Crystal	Space group	Case	Theory	Remark	Result
MgB7	Imma	electrons	r²SCAN+SOC	-	S at carrier concentration 1e+18 cm⁻³ and T = 600 K -654 uV/K; S at carrier concentration 1e+19 cm⁻³ and T = 600 K -456 uV/K; S at carrier concentration 1e+20 cm⁻³ and T = 600 K -258 uV/K; S at carrier concentration 1e+21 cm⁻³ and T = 600 K -75 uV/K
(11$\bar{2}$0)-oriented ZrNbAlC surface	P$\bar{6}$m2	6.3 Å film	SOGGA	-	vacuum work function 3.14 eV
TaNb$_2$Al$_2$	P4/mbm	-	r²SCAN	-	ε′(633 nm) 4.6; ε$_2$ at 633 nm 18
Au$_2$ZnGa$_3$	Pn$\bar{3}$m	-	HSE	doubtful: it includes the strain energy of another functional's geometry	enthalpy of formation -0.21 eV/atom
Sc$_4$IrCu$_2$Ga	R$\bar{3}$m	-	r²SCAN	-	unscreened plasma energy of the conduction electrons 3.96 eV; minimum unscreened plasma energy over polarizations 3.77 eV; first (lowest) plasmon energy 13.48 eV; solar absorptivity of the opaque material 46 %; luminous transmittance of a 10 nm thick film 36 %; hyperbolic bandwidth 0.00 eV
rocksalt MgS	Fm$\bar{3}$m	carbon replacing sulfur	the study of a defect (r²SCAN, against HSE06's band edges)	-	formation energy of the defect with the Fermi level at mid-gap, under growth conditions that favour it 3.22 eV
Sr8ZnIn2	C2/m	-	r²SCAN	-	elastic constant C$_{44}$ 17.7 GPa; elastic constant C$_{55}$ 8.2 GPa; elastic constant C$_{66}$ 17.3 GPa; elastic constant C$_{15}$ -2.7 GPa; elastic constant C$_{25}$ 0.5 GPa; elastic constant C$_{35}$ -1.6 GPa
Rb3ScAs2	Ibam	-	r²SCAN+rVV10	-	rate of change of the band gap with pressure 162 meV/GPa; calculated derivative of the band gap with respect to ln V -2.98 eV; calculated volume deformation potential of the minimum direct band gap -2.98 eV; modulus of hydrostatic compression 18.4 GPa
Ra4Cu2Sc2O9	Fmmm	-	r²SCAN shifted to the HSE06 gap	-	long-wavelength index of refraction 2.23; optical dielectric constant 4.97; refractive index n (λ = 589 nm) 2.54; birefringence in the long-wavelength limit 0.549; birefringence value (Δn) at λ = 589 nm 1.066; optical absorption edge at 1 μm⁻¹ (direct transitions only) 2.41 eV
Sc$_6$O	P$\bar{3}$1m	-	r²SCAN	-	calculated density 3.24 g cm⁻³; cohesive energy (E$_{coh}$) 4.76 eV/atom; N(E$_F$) 0.783 per eV per atom
Ti2SiN	P63/mmc	-	r²SCAN	-	rigidity modulus 122 GPa; Young's modulus 303 GPa; Poisson coefficient 0.24; calculated density 4.68 g cm⁻³; modulus of hydrostatic compression 192 GPa; universal anisotropy index A^U 0.30
YRu$_2$Sb$_2$	I4/mmm	-	r²SCAN	-	rigidity modulus 44.5 GPa; Young's modulus 120 GPa; Poisson coefficient 0.34; calculated density 8.47 g cm⁻³; modulus of hydrostatic compression 128 GPa; universal anisotropy index A^U 0.52
Pd$_2$Pt$_2$Cu$_3$	C2/m	-	r²SCAN	-	average interband contribution to Im(ε) in the 800–2500 nm range 63
ScAlB$_2$N$_4$	Pm	-	GGA-PBEsol	-	lowest optical phonon frequency at Γ (imaginary shown as negative) 37.77 1/cm; relative permittivity ε$_r$ (electronic contribution, averaged over directions) 6.138; directionally averaged long-wavelength refractive index 2.478
PdAuO$_2$	C2/m	-	r²SCAN	-	K$_0$ 142 GPa
amorphous HfO$_2$-Ta$_2$O$_5$-ZrO$_2$ (molar ratio 74.3:14.3:11.4)	-	-	r²SCAN+rVV10	a learned potential made the glass; this method failed its lab check; its conductivities tend to be low	κ at 300 K in the Allen-Feldman model 0.821 W m⁻¹ K⁻¹; thermal diffusivity α at 300 K 0.326 mm²/s
Sr$_2$Ca$_2$SbAsO	I4mm	-	r²SCAN+rVV10 shifted to the HSE06 gap	-	long-wavelength index of refraction 2.66; optical dielectric constant 7.09; refractive index n (λ = 589 nm) 2.98; birefringence in the long-wavelength limit 0.077; birefringence value (Δn) at λ = 589 nm 0.033; optical absorption edge at 1 μm⁻¹ (direct transitions only) 1.63 eV
scheelite-type ScVO$_4$	-	nitrogen replacing oxygen	r²SCAN with HSE06 band edges	further charges may be stable	zero-phonon line (ZPL) for electron capture at q = 0 2.14 eV; lattice relaxation energy for electron capture by the 0 charge state 0.91 eV; mean energy of the phonons coupled to electron capture by a center of charge 0 72 meV; S (Huang–Rhys, lower bound) for e⁻ capture at q = 0 12.5; classical NMP barrier (e⁻ capture, initial charge state 0) 0.42 eV; E$_{em}$ (radiative e⁻ capture, initial charge 0) 1.23 eV
Sr$_2$CrNbO$_6$	Fm$\bar{3}$m	-	r²SCAN+U	-	cell volume per atom 12.3 A^3/atom
LiTa$_{0.125}$Nb$_{0.875}$O$_3$	R3c	random alloy	HSE	-	calculated E$_{gap}$ 5.04 eV
NiZn$_3$	P6$_3$/mmc	-	r²SCAN	-	ε$_2$^inter(0.5 eV) 35; ε$_2$^inter(0.75 eV) 40; ε$_2$^inter(1 eV) 17; ε$_2$^inter(1.25 eV) 7.7; ε$_2$^inter(1.5 eV) 7.3; ε$_2$^inter(2 eV) 7.7
AlSnF$_5$	Immm	-	r²SCAN	-	2p orbital population per F atom (occupied states) 5.7; occupied F 2p band center relative to the valence band maximum -4.14 eV
ordered Sn$_{0.2}$Si$_{0.3}$Ge$_{0.5}$	R3m	-	r²SCAN	-	lowest optical phonon frequency at Γ (imaginary shown as negative) 40.41 1/cm; direction-averaged lattice contribution to the thermal conductivity at 300 K 28.84 W m⁻¹ K⁻¹; 300 K lattice thermal conductivity (LTC) transverse to the c axis 34.20 W m⁻¹ K⁻¹; c-axis lattice thermal conductivity at 300 K 18.14 W m⁻¹ K⁻¹; average lattice thermal conductivity of the isotopically pure crystal at 300 K 33.61 W m⁻¹ K⁻¹
C$_{12}$H$_{22}$Au$_2$Cl$_6$F$_4$P$_2$	C2/m	-	r²SCAN+rVV10	-	calculated density 2.61 g cm⁻³